1. SrSi$_7$N$_{10}$ (No. 7), holes in the valence band: HSE06 + SOC peak relaxation-time-normalized power factor at room temperature 9.1 ×10¹⁰ W/(m K² s), peak relaxation-time-normalized power factor at 600 K 15 ×10¹⁰ W/(m K² s), peak relaxation-time-normalized power factor at 900 K 18 ×10¹⁰ W/(m K² s)